Simulation summary

With DFT-r2SCAN, we obtain for orthorhombic In2W3O12 a conventional cell volume of 1273 Å³ and a number of formula units Z of 4.
Calculations on trigonal PbMn2Cl6 (P-31m) with DFT-r2SCAN yield a conventional cell volume (9 atoms) of 231.1 Å³ and a volume per atom of 25.67 Å³.
Calculations on LiHfRhPb (F-43m) with DFT-PBEsol yield a conventional cell volume (Z = 4) of 269.5 Å³.
With DFT-r2SCAN, we obtain for TlTbTe4 (P4/nbm) a conventional cell volume (12 atoms) of 406.4 Å³.
With PET-OMat-S (machine-learned potential), we obtain for tetragonal ZnIn2Se4 (P-42m) a conventional cell volume of 198.6 Å³ and a number of atoms in the cell of 7.
Calculations on Hf2ZrSiSe8 (P-42m) with SevenNet-0 (machine-learned potential) yield a conventional cell volume of 275.8 Å³ and a number of atoms in the cell of 12.
With DFT-r2SCAN, we obtain for rhombohedral PdCu2Sn4 (R-3m) a conventional cell volume (hexagonal axes) of 429.1 Å³ and a number of atoms in the cell of 21.
With Hartree-Fock, we obtain for Pb2AlNbO6 (I4/m) a conventional cell volume of 243.6 Å³ and a number of formula units Z of 2.
With DFT-PBEsol, we obtain for tetragonal Li3TlTe2Se (P4/mmm) a conventional cell volume (7 atoms) of 195.1 Å³.
Calculations on cubic PtSi (F-43m) with AM05 yield a conventional cell volume of 154.9 Å³ and a number of formula units Z of 4.
Calculations on P2O3 (R3m) with vdW-DF2 yield a conventional cell volume (hexagonal axes) of 263.3 Å³, a number of atoms in the cell of 15 and a volume per atom of 17.55 Å³.
With DFT-r2SCAN, we obtain for orthorhombic FeNbTe2 (Pmna) a conventional cell volume (Z = 4) of 395.5 Å³ and a volume per atom of 24.72 Å³.
With MACE-MPA-0 (machine-learned potential), we obtain for Be2Si2P3Sb (C2) a conventional cell volume of 296.6 Å³ and a number of formula units Z of 2.
With DFT (LDA), we obtain for full-Heusler MnCo2Sn a conventional cell volume (16 atoms) of 199.8 Å³ and a volume per atom of 12.49 Å³.
Calculations on orthorhombic CdI2O6 (P2_12_12_1) with PBE+D3(BJ) yield a conventional cell volume of 567.8 Å³ and a number of formula units Z of 4.
Calculations on orthorhombic Ga3AlAsSb3 (Pmm2) with PET-MAD-S 1.6 (machine-learned potential) yield a conventional cell volume (8 atoms) of 218.7 Å³.
Calculations on Ca2Ag2Ge (C2/m) with DFT-r2SCAN yield a conventional cell volume (20 atoms) of 481.6 Å³.
With DFT-r2SCAN, we obtain for monoclinic BaCaSeTe (P2_1/m) a conventional cell volume of 275.9 Å³, a number of formula units Z of 2 and a volume per atom of 34.48 Å³.
Calculations on SrTi8NbGa26AlO5 (I4mm) with DFT-r2SCAN yield a conventional cell volume of 1234 Å³ and a number of formula units Z of 2.
With r2SCAN+rVV10, we obtain for Na2LiLaBr6 (R3) a conventional cell volume (hexagonal axes) of 897.6 Å³, a number of formula units Z of 3 and a volume per atom of 29.92 Å³.
With PET-OMAD-S (machine-learned potential), we obtain for monoclinic Sc4CNS2 (P2/m) a conventional cell volume (Z = 1) of 114.3 Å³.
With r2SCAN+U, we obtain for tetragonal FePaO4 (I4_1md) a conventional cell volume of 313.7 Å³, a number of formula units Z of 4 and a volume per atom of 13.07 Å³.
With DFT-r2SCAN, we obtain for tetragonal LiFeTe2 (I-42d) a conventional cell volume of 471.0 Å³, a number of formula units Z of 4 and a volume per atom of 29.44 Å³.
With PET-OMAD-S (machine-learned potential), we obtain for La3Rh4Ge4 (Immm) a conventional cell volume (22 atoms) of 436.5 Å³.